With DFT-r2SCAN, we obtain for Ti2PdC [P6_3/mmc, hexagonal] an elastic modulus c11 of 293 GPa, an elastic modulus c12 of 135 GPa, an elastic modulus c13 of 118 GPa, an elastic modulus c33 of 314 GPa and an elastic modulus c44 of 39.0 GPa.

Calculations on Ca3Pd2Pt7 [R-3m] with DFT-r2SCAN yield an elastic modulus c11 of 257 GPa, an elastic modulus c12 of 114 GPa, an elastic modulus c13 of 98.1 GPa, an elastic modulus c33 of 272 GPa, an elastic modulus c44 of 50.1 GPa and an elastic modulus c14 of 9.3 GPa.

Calculations on dibarium magnesium disilicate [C2/c, monoclinic] with DFT-r2SCAN yield an elastic modulus c46 of -7.5 GPa.

Calculations on Ba2YScO5 [Cmc2_1, orthorhombic] with DFT-r2SCAN yield an elastic modulus c44 of 52.2 GPa, an elastic modulus c55 of 29.8 GPa and an elastic modulus c66 of 58.0 GPa.

With DFT-r2SCAN, we obtain for EuPdP [P63/mmc] an elastic modulus c11 of 178 GPa, an elastic modulus c12 of 102 GPa, an elastic modulus c13 of 50.1 GPa, an elastic modulus c33 of 106 GPa and an elastic modulus c44 of 38.4 GPa.

With DFT-r2SCAN, we obtain for MgScAlO4 [Imma, orthorhombic] an elastic modulus c44 of 126 GPa, an elastic modulus c55 of 118 GPa and an elastic modulus c66 of 90.4 GPa.

Calculations on BaMg2Si2O7 [C2/c, monoclinic] with DFT-r2SCAN yield an elastic modulus c44 of 61.2 GPa, an elastic modulus c55 of 48.9 GPa, an elastic modulus c66 of 39.0 GPa, an elastic modulus c15 of -0.2 GPa, an elastic modulus c25 of -2.4 GPa and an elastic modulus c35 of 4.0 GPa.

Calculations on Ni3PtSi4 [Pmm2, orthorhombic] with DFT-r2SCAN yield an elastic modulus c44 of 114 GPa, an elastic modulus c55 of 120 GPa and an elastic modulus c66 of 115 GPa.

Calculations on Sr2CaAs2 [Ibam, orthorhombic] with r²SCAN+rVV10 yield an elastic modulus c11 of 65.7 GPa, an elastic modulus c12 of 36.7 GPa, an elastic modulus c13 of 20.9 GPa, an elastic modulus c22 of 80.4 GPa, an elastic modulus c23 of 20.4 GPa and an elastic modulus c33 of 56.5 GPa.

With r²SCAN+rVV10, we obtain for RbZnO [Immm] an elastic modulus c11 of 111 GPa, an elastic modulus c12 of 15.1 GPa, an elastic modulus c13 of 7.2 GPa, an elastic modulus c22 of 41.3 GPa, an elastic modulus c23 of 26.5 GPa and an elastic modulus c33 of 44.4 GPa.

Calculations on ScCu6Al6 [Immm] with DFT-r2SCAN yield an elastic modulus c11 of 230 GPa, an elastic modulus c12 of 63.0 GPa, an elastic modulus c13 of 82.3 GPa, an elastic modulus c22 of 284 GPa, an elastic modulus c23 of 49.9 GPa and an elastic modulus c33 of 258 GPa.

Calculations on La3Pd4Ge4 [Immm] with DFT-r2SCAN yield an elastic modulus c44 of 31.1 GPa, an elastic modulus c55 of 33.7 GPa and an elastic modulus c66 of 28.6 GPa.

Calculations on Mn3PdP2 [Pmc2_1, orthorhombic] with DFT-r2SCAN yield an elastic modulus c11 of 158 GPa, an elastic modulus c12 of 74.5 GPa, an elastic modulus c13 of 53.4 GPa, an elastic modulus c22 of 180 GPa, an elastic modulus c23 of 56.2 GPa and an elastic modulus c33 of 158 GPa.

With DFT-r2SCAN, we obtain for Sc2NiGa3 [Cm, monoclinic] an elastic modulus c44 of 63.7 GPa, an elastic modulus c55 of 60.2 GPa, an elastic modulus c66 of 67.0 GPa, an elastic modulus c15 of 4.8 GPa, an elastic modulus c25 of 16.0 GPa and an elastic modulus c35 of 12.3 GPa.

With DFT-r2SCAN, we obtain for LaYRhGe [Amm2, orthorhombic] an elastic modulus c11 of 118 GPa, an elastic modulus c12 of 43.0 GPa, an elastic modulus c13 of 65.2 GPa, an elastic modulus c22 of 104 GPa, an elastic modulus c23 of 69.7 GPa and an elastic modulus c33 of 144 GPa.

With DFT-r2SCAN, we obtain for CaW2Al4 [I4/mmm, tetragonal] an elastic modulus c11 of 245 GPa, an elastic modulus c12 of 89.5 GPa, an elastic modulus c13 of 62.7 GPa, an elastic modulus c33 of 322 GPa, an elastic modulus c44 of 85.0 GPa and an elastic modulus c66 of 114 GPa.

With DFT-r2SCAN, we obtain for BaCaCr2O8 [P-3m1, trigonal] an elastic modulus c11 of 85.1 GPa, an elastic modulus c12 of 45.1 GPa, an elastic modulus c13 of 39.1 GPa, an elastic modulus c33 of 79.9 GPa, an elastic modulus c44 of 21.7 GPa and an elastic modulus c14 of 12.0 GPa.

Calculations on LaScGe [I4/mmm, tetragonal] with DFT-r2SCAN yield an elastic modulus c11 of 117 GPa, an elastic modulus c12 of 43.0 GPa, an elastic modulus c13 of 33.4 GPa, an elastic modulus c33 of 127 GPa, an elastic modulus c44 of 36.5 GPa and an elastic modulus c66 of 62.6 GPa.

Calculations on ZnTaNbO6 [P21212] with DFT-r2SCAN yield an elastic modulus c11 of 293 GPa, an elastic modulus c12 of 136 GPa, an elastic modulus c13 of 103 GPa, an elastic modulus c22 of 247 GPa, an elastic modulus c23 of 120 GPa and an elastic modulus c33 of 222 GPa.

With DFT-r2SCAN, we obtain for Ca2AgSn3 [Cm, monoclinic] an elastic modulus c11 of 80.7 GPa, an elastic modulus c12 of 43.2 GPa, an elastic modulus c13 of 25.4 GPa, an elastic modulus c22 of 74.8 GPa, an elastic modulus c23 of 38.1 GPa and an elastic modulus c33 of 70.0 GPa.

With DFT-r2SCAN, we obtain for MgSi [P2_1/m, monoclinic] an elastic modulus c44 of 28.3 GPa, an elastic modulus c55 of 35.1 GPa, an elastic modulus c66 of 35.5 GPa, an elastic modulus c15 of 2.6 GPa, an elastic modulus c25 of 3.7 GPa and an elastic modulus c35 of 3.9 GPa.

Calculations on Sr3In2As4 [Pnnm, orthorhombic] with r²SCAN+rVV10 yield an elastic modulus c11 of 51.2 GPa, an elastic modulus c12 of 27.7 GPa, an elastic modulus c13 of 30.0 GPa, an elastic modulus c22 of 91.5 GPa, an elastic modulus c23 of 34.4 GPa and an elastic modulus c33 of 100 GPa.

With DFT-r2SCAN, we obtain for Sr2Ag4Zn3Sn [P-4m2, tetragonal] an elastic modulus c11 of 82.8 GPa, an elastic modulus c12 of 33.9 GPa, an elastic modulus c13 of 55.9 GPa, an elastic modulus c33 of 78.0 GPa, an elastic modulus c44 of 19.9 GPa and an elastic modulus c66 of 14.7 GPa.

Calculations on SrFeZr2N4 [Cmcm, orthorhombic] with DFT-r2SCAN yield an elastic modulus c44 of 83.5 GPa, an elastic modulus c55 of 96.3 GPa and an elastic modulus c66 of 105 GPa.

With r²SCAN+U, we obtain for cobalt(II) aluminate [P3m1, trigonal] an elastic modulus c11 of 372 GPa, an elastic modulus c12 of 140 GPa, an elastic modulus c13 of 119 GPa, an elastic modulus c33 of 396 GPa, an elastic modulus c44 of 86.3 GPa and an elastic modulus c14 of -34.5 GPa.

Calculations on C22H18CdN8O8 [P-1, triclinic] with r²SCAN+rVV10 yield an elastic modulus c11 of 26.1 GPa, an elastic modulus c12 of 10.3 GPa, an elastic modulus c13 of 26.0 GPa, an elastic modulus c22 of 34.0 GPa, an elastic modulus c23 of 11.6 GPa and an elastic modulus c33 of 56.1 GPa.

Calculations on rubidium hexafluoridobromate(V) [R-3m, rhombohedral] with DFT-r2SCAN yield an elastic modulus c11 of 36.0 GPa, an elastic modulus c12 of 14.0 GPa, an elastic modulus c13 of 6.7 GPa, an elastic modulus c33 of 38.4 GPa, an elastic modulus c44 of 3.8 GPa and an elastic modulus c14 of -0.1 GPa.

With r²SCAN+rVV10, we obtain for KAuBr2Cl2 [C2/c, monoclinic] an elastic modulus c46 of -4.4 GPa.

With DFT-r2SCAN, we obtain for BiGa2IrO8 [Cmmm] an elastic modulus c11 of 481 GPa, an elastic modulus c12 of 30.4 GPa, an elastic modulus c13 of 101 GPa, an elastic modulus c22 of 315 GPa, an elastic modulus c23 of 184 GPa and an elastic modulus c33 of 441 GPa.

With DFT-r2SCAN, we obtain for copper nickel tin selenide [C2, monoclinic] an elastic modulus c44 of 28.1 GPa, an elastic modulus c55 of 23.7 GPa, an elastic modulus c66 of 35.2 GPa, an elastic modulus c15 of -10.5 GPa, an elastic modulus c25 of -0.5 GPa and an elastic modulus c35 of 11.8 GPa.

With DFT-r2SCAN, we obtain for Dy2Cu12Ga5 [R-3m] an elastic modulus c11 of 191 GPa, an elastic modulus c12 of 90.8 GPa, an elastic modulus c13 of 82.7 GPa, an elastic modulus c33 of 223 GPa, an elastic modulus c44 of 46.3 GPa and an elastic modulus c14 of 0.3 GPa.

Calculations on ZrP2S6 [P4_2/m, tetragonal] with DFT-r2SCAN yield an elastic modulus c11 of 45.5 GPa, an elastic modulus c12 of 2.1 GPa, an elastic modulus c13 of 15.0 GPa, an elastic modulus c33 of 95.6 GPa, an elastic modulus c44 of 14.3 GPa and an elastic modulus c66 of 5.4 GPa.